Simulation summary

- RbMoN2 (space group R-3m): PBE net magnetic moment 0.00 μB/formula unit
- In3GaSb4 (space group P-43m): HSE06 magnetic moment per formula unit 0.00 μB
- I-copper(I) tetrathiomolybdate: r²SCAN+rVV10 magnetic moment 0.00 μB per formula unit
- Au₂S₄SnSr (space group C222₁, orthorhombic): r2SCAN M_tot per f.u. 0.00 Bohr magnetons
- MgCO3 (space group R32): HSE06 total spin moment 0.00 μB per formula unit
- F₆HgNaRb₂ (space group I4/mmm, tetragonal): r2SCAN magnetic moment 1.0 μB/formula unit
- Cs₃F₁₄InTa₂ (space group P2₁/m, monoclinic): r2SCAN net moment 0.00 μB/formula unit
- AgCl₃ (space group P6̄m2, hexagonal): PBE net moment 0.00 μB/formula unit
- Ca₂MgRe₃ (space group P6₃/mmc, hexagonal): r2SCAN total spin moment per formula unit 0.00 μB
- CsCuNpS₃ (space group Cmcm, orthorhombic): HISS total magnetic moment per formula unit 3.0 μB
- vanadium dichloride (space group Fm3̄m, cubic): r2SCAN (remark: another spin order may be lower) magnetic moment per formula unit 3.0 μB
- Eu₂SeSnTe₂ (space group Immm, orthorhombic): HSE06 (remark: another spin order may be lower) net magnetisation 14.00 μB per formula unit
- Fe₂₃Hf₆ (space group Fm3̄m, cubic): r2SCAN total magnetic moment 50.58 μB/formula unit
- B₁₂CaHf₄Mo₄Sn₃ (space group P3̄m1, trigonal): PBEsol total spin moment per formula unit 0.00 μB
- Co₄Fe₃Ni (space group P4̄m2, tetragonal): SOGGA (remark: another spin order may be lower) magnetic moment 14.56 μB/formula unit
- CaEu₂Te₃ (space group P6₃22, hexagonal): r2SCAN (remark: the magnetic order is undecided) net moment 14.00 μB/formula unit
- AlMn₂Zn (space group P4/mmm, tetragonal): PBE (remark: other calculations of this phase find no net moment) total magnetic moment per formula unit 5.03 μB
- HgO₃V (space group P1̄, triclinic): r²SCAN+rVV10 M_tot per f.u. 0.00 Bohr magnetons
- Sb8Se3 (space group R-3m): rVV10 net magnetisation 0.00 μB per formula unit
- CoF₄₈Ge₃S₈ (space group C2/m, monoclinic): r²SCAN+rVV10 (remark: the magnetic order is undecided) total spin moment 5.00 μB per formula unit
- In₂SbTi₅ (space group Fmmm, orthorhombic): r²SCAN+rVV10 total magnetic moment 0.00 μB per formula unit
- Zr5As2Te4 (space group R-3m): r²SCAN+rVV10 net magnetisation 0.00 μB per formula unit
- Ce₃CrRb₃Se₈ (space group R3̄m, rhombohedral): r²SCAN+rVV10 total spin moment 5.00 μB/formula unit
- NbOCl3·H2O (space group P21/m): r2SCAN total magnetic moment 0.00 μB/formula unit